Simulation summary

AM05 predicts that tetragonal CdTaNi$_2$ [P4/mmm] has a density of electronic states g(E) within roughly 0.2 eV on either side of the Fermi level of 0.507 states/eV per atom and a mean Fermi velocity ⟨v$_F$⟩ of 3.996 10⁵ m/s.